Computed values

Li<sub>2</sub>V<sub>2</sub>Se<sub>3</sub>S (P3m1)
functional: r²SCAN
V/N: 17.1 Å³/atom

Sc<sub>6</sub>TeO<sub>12</sub> (R-3), carbon atom occupying an oxygen lattice site, site (0.03, 0.19, 0.88), multiplicity 18, Wyckoff letter f
functional: HSE06
transition level ε(4+/3+) measured from the VBM: 2.16 eV
transition level ε(4+/3+) measured down from the CBM: 3.24 eV
transition level ε(3+/2+) measured from the VBM: 2.31 eV
transition level ε(3+/2+) measured down from the CBM: 3.10 eV
transition level ε(2+/+) measured from the VBM: 2.73 eV
transition level ε(2+/+) measured down from the CBM: 2.67 eV

Ga2Al3P5 (I-4m2), at 3 GPa
functional: PET-OMat-S (machine-learned potential)
V/N: 20.2 Å³/atom

FeB<sub>4</sub>O<sub>7</sub> (P2<sub>1</sub>/m), at a temperature of 600 K
functional: r2SCAN+U
lattice heat conductivity: 6.0 W/m-K
isotope-pure lattice thermal conductivity (LTC): 6.1 W/m-K
lattice thermal conductivity at a crystallite size of 100 nm: 5.3 W/m-K
phononic thermal diffusivity: 1.4 mm²/s
constant-volume volumetric heat capacity ρc_v: 4.31 MJ/(m³ K)
heat-capacity-weighted anharmonic linewidth-to-frequency ratio in percent: 2.4